Calculated properties

formula & symmetry & system & theory & remark & result \\
\hline
AlMnO3 & P-1 & - & r²SCAN+U & - & vibrational free energy at 50 K 81 meV per atom; vibrational free energy at 100 K 80 meV per atom; vibrational free energy at 200 K 75 meV per atom; vibrational free energy at 298 K 65 meV per atom; vibrational free energy at 600 K -1 meV per atom; vibrational free energy at 1000 K -143 meV per atom \\
HfAu4Al2 & R-3m & - & DFT-r2SCAN & - & Re(ε) at 633 nm -7.8; optical dielectric constant (imaginary part, 633 nm) 11 \\
a-Zn–In–Ga–Si–O (19.5 at.% Zn, 8.5 at.% In, 7.2 at.% Ga, 7.2 at.% Si and 57.5 at.% O) & - & - & r²SCAN+rVV10 & a learned potential made the glass; this method failed its lab check; its conductivities tend to be low & vibrational thermal conductivity at 600 K in the Allen–Feldman model 0.747 W/mK \\
InAs0.5625Sb0.4375/InAs0.6875Sb0.3125 on InAs0.6875Sb0.3125(001) & - & - & HSE06 with spin–orbit coupling & a layer has next to no gap & valence band offset of the first layer with respect to the second layer 0.0895 eV; calculated band gap Eg of the first layer 0.0320 eV \\
TiZnSr2S5 & Cmc21 & - & DFT-r2SCAN & - & hole mass along the a-axis 0.94 m_0; c-axis hole mass mh,c 0.95 m_0; hole effective mass along the b axis 1.9 m_0 \\
Pd4BaF12 & Im-3m & - & DFT-r2SCAN & - & mean atomic volume 16.7 Å³/atom \\
Cu3MgSi2 & Immm & - & DFT-r2SCAN & - & Cu 3d PDOS at EF (states/eV/Cu atom) 0.11; Si 3p PDOS at EF (states/eV/Si atom) 0.47 \\
MoB2(10-11) grown on IrO2(100) & - & - & r²SCAN+rVV10 & - & W_sep 4.45 J m⁻²; smallest cross-interface atomic separation 1.45 Å; ΔΦ (film relative to the substrate) -1.78 eV \\
hexagonal C(0001) grown on AgGaS2(110) & - & - & r²SCAN+rVV10 & this method failed a lab check: work of separation & W_sep 0.24 J m⁻² \\
Ba6Re2ON6 & R-3 & at 300 K & DFT-r2SCAN & metallic, and in good metals electrons carry most of the heat; the lattice part leaves out scattering by electrons, so may be too high & phonon thermal conductivity in the a direction inside one 100 nm grain 1.3 W/mK; lattice thermal conductivity along the b axis within a single 100 nm grain 1.3 W/mK; lattice thermal conductivity κL of an individual 100 nm crystallite along the c axis 0.91 W/mK \\
V2O3(SeO4)2 & C2/c & - & DFT-r2SCAN & - & electron effective mass at 6° from the a axis 1.2 m_0; electron effective mass along [010] 5.5 m_0; effective electron mass at 6° to the ab-plane normal 8.0 m_0 \\
In6GaP2Sb5 & R3m & at 3 GPa & DFT-r2SCAN & - & a-axis length 4.384 Å; unit cell dimension c 75.60 Å; theoretical density 5.658 g/cc; average nearest-neighbor distance ⟨dNN⟩ 2.643 Å; minimum first-shell coordination distance d_min of Sb 2.736 Å; d_max from Sb to its first coordination shell 2.791 Å \\
La2RaF8 & C2/m & - & DFT-r2SCAN & - & mh* (6° from a) 0.96 m_0; valence-band hole effective mass at an angle of 6° to the reciprocal axis c* 12 m_0; hole effective mass along the b axis 48 m_0 \\
SnZnAsP & Cc & p-type transport & HSE06 with spin–orbit coupling & - & 300 K Seebeck coefficient when doped to 1e+18 carriers per cubic centimeter 404 uV/K; 300 K Seebeck coefficient when doped to 1e+19 carriers per cubic centimeter 227 uV/K; 300 K Seebeck coefficient when doped to 1e+20 carriers per cubic centimeter 108 uV/K; 300 K Seebeck coefficient when doped to 1e+21 carriers per cubic centimeter 40 uV/K \\
InZnAg6 & R-3 & - & DFT-r2SCAN & - & number of electrons in occupied 4d states per Ag atom 9.9; DOS-weighted average of E − EF over occupied Ag 4d states -4.91 eV; number of electrons in occupied 3d states per Zn atom 10; DOS-weighted average of E − EF over occupied Zn 3d states -7.49 eV; number of electrons in occupied 5s states per In atom 1.5; DOS-weighted average of E − EF over occupied In 5s states -5.76 eV \\
Ga3Ni4Sr2Si & P-4m2 & - & DFT-r2SCAN & - & G-modulus 29.1 GPa; Young's modulus 78.4 GPa; Poisson's coefficient ν 0.35; theoretical density 6.22 g/cc; bulk modulus 85.3 GPa; universal anisotropy index (5G_V/GR + KV/KR − 6) 1.7 \\
Ca5MgSe6 & C2/m & - & r²SCAN+rVV10 & - & energy above the hull (EAH) 19 meV per atom; cohesive energy (E_coh) 4.60 eV/atom; theoretical density 3.89 g/cc \\
BiSbAlS4Br & Cm & (001)-plane biaxial strain: -2.4%, cell clamped out of plane & mTASK & - & calculated minimum direct band gap 2.711 eV \\
MoCr2YO6 & R3 & - & r²SCAN+U & - & effective mass of electrons in the (001) plane 1.8 m_0; effective electron mass in the c direction 1.9 m_0 \\
ordered BeSiP0.5Sb1.5 & C2 & at the lattice parameters of Be2Si2PAs3 & HSE12s & - & calculated bandgap energy 0.61 eV \\
NiLa2Si & P21/m & - & DFT-r2SCAN & - & elastic constant C46 -2.6 GPa \\
Mo2La2N5 & P4/mmm & - & DFT-r2SCAN & - & bulk modulus B 201 GPa \\
TaK3F8 & P63mc & - & DFT-r2SCAN & - & maximum longitudinal piezoelectric stress coefficient 0.38 C/m2; largest longitudinal piezoelectric charge coefficient 10.9 pC/N; highest piezoelectric d constant for shear deformation 12.2 pC/N; hydrostatic charge coefficient dh (absolute value) 3.4 pC/N; largest longitudinal piezoelectric voltage constant 185 mV m/N; max. thickness-mode k² 5.3 % \\
Heusler YPd2Pb & Fm-3m & - & DFT-r2SCAN & - & G-modulus 23.7 GPa; Young's modulus 66.2 GPa; Poisson's coefficient ν 0.40; theoretical density 10.6 g/cc; bulk modulus 106 GPa; universal anisotropy index (5G_V/GR + KV/KR − 6) 0.34 \\
C7H16N2O4 & P21 & - & r²SCAN+rVV10 & - & hole mass along the a-axis 1.7 m_0; hole effective mass along the b axis 11 m_0 \\
RbCeGeS4 & P21/m & - & r²SCAN+rVV10 & - & average net Bader charge per Rb atom 0.84 e; average net Bader charge per Ce atom 1.92 e; average net Bader charge per Ge atom 1.39 e; average net Bader charge per S atom -1.04 e \\
Hf2Sc2C3 & C2/m & - & DFT-r2SCAN & - & color coordinate L* 69; a* 0.00; b* value 5; chroma in the CIE L*a*b* colour space 5 \\
ZnCu15 & P4/mmm & - & DFT-r2SCAN & - & Cu 3d PDOS at EF (states/eV/Cu atom) 0.096; Zn 3d PDOS at EF (states/eV/Zn atom) 0.007 \\
In2Ba5P6 & Pbam & - & r²SCAN+rVV10 & - & electric field gradient Vzz at In 15.0 ×10²¹ V/m²; indium electric field gradient (EFG) asymmetry parameter 0.01; In quadrupolar coupling constant CQ (absolute value) 280 MHz; highest ν_NQR(In) 46.7 MHz \\
Te2O5(102) & P21 & TeO termination above 3 O, from the bulk band edges & DFT-HSE06 & - & surface electron affinity χ 4.71 eV \\
Mg2SrN2 & P-3m1 & - & DFT-r2SCAN & - & minimum Mg–N interatomic distance 2.16 Å; minimum Sr–N interatomic distance 2.74 Å \\
AlZn5La6 & Cmmm & - & DFT-r2SCAN & - & elastic constant C44 36.3 GPa; elastic constant C55 36.1 GPa; elastic constant C66 13.9 GPa \\